{"formula": "Mn₂RhS₄", "sg": "#74", "xc": "r2SCAN meta-GGA", "ΔE_hull [meV per atom]": 31, "cohesive energy of the solid [eV atom⁻¹]": 4.24, "total density of states (TDOS) at E_F [per eV per atom]": 0.19, "bare Sommerfeld coefficient [mJ/(mol K²)]": 3.08, "theoretical density [g/cc]": 4.42}
{"formula": "Y₃Rh₂Sn₇", "sg": "#65", "xc": "r2SCAN meta-GGA", "ΔE_hull [meV per atom]": 87, "cohesive energy of the solid [eV atom⁻¹]": 4.44, "total density of states (TDOS) at E_F [per eV per atom]": 0.47, "bare Sommerfeld coefficient [mJ/(mol K²)]": 13.3, "theoretical density [g/cc]": 7.48, "energy of formation including the spin-orbit interaction [eV atom⁻¹]": -0.602}